First-principles data

Crystal  Space group  System  Theory  Remark  Result
monoclinic CuBi2SbO6  P21/c  H interstitial, in the growth that favours it most  r2SCAN with HSE06 band edges  -  formation energy (EF = Eg/2) 0.77 eV
monoclinic Cu2AgFrSe2  C2/m  -  r2SCAN+rVV10  -  ΔE_hull 73 meV atom⁻¹; calculated density 5.53 g cm⁻³; formation enthalpy with spin-orbit coupling -0.456 eV per atom
cubic Mo3Si(100) on a hexagonal WC(11-20) substrate  -  -  r2SCAN+rVV10  -  W_sep 5.74 J m⁻²; shortest nearest-neighbour distance across the interface 1.98 Å; Φ(Mo3Si) − Φ(WC) -0.680 eV
orthorhombic Mg4SSeTe2  Amm2  -  HSE06  -  theoretical direct gap Eg,dir 2.671 eV
AgGe2SbTe4  R-3m  -  r2SCAN  -  elastic shear modulus 13 GPa; elastic modulus (E) 35 GPa
BiMo2O7(O3)  P21/m  -  r2SCAN+rVV10  -  ⟨q_Bader⟩(Bi) 2.15 e; ⟨q_Bader⟩(Mo) 2.77 e; ⟨q_Bader⟩(O) -0.77 e
monoclinic Ca4Sr2TeS5  C2  -  rev-vdW-DF2  doubtful  CBM effective mass 0.41 m_e
tetragonal Ti4ScC4O  I4/m  (130) facet  r2SCAN  -  workfunction 3.60 eV
trigonal Pt2YCaP2  P-3m1  -  r2SCAN  -  average Bader volume per Ca atom 13.2 Å^3; average Bader volume per Y atom 14.3 Å^3; average Bader volume per Pt atom 24.4 Å^3; average Bader volume per P atom 20.2 Å^3
monoclinic Ir5La8Ba  C2/m  -  r2SCAN  -  theoretical energy gap including spin-orbit interaction 0.00 eV
tetragonal Zn2NiRu  P4/mmm  -  BLYP  -  N(E) within ~0.2 eV of EF 1.061 states/eV per atom; average vF 2.852 10⁵ m/s
triclinic iron tribromide (FeBr3)  P1  -  r2SCAN+U+rVV10 shifted to the HSE06 gap  -  RI at 589 nm (along a) 2.07; index of refraction at 589 nm for light polarized 47° from the c-axis 2.24; refractive index at 589 nm in a direction 34° from the b axis 2.37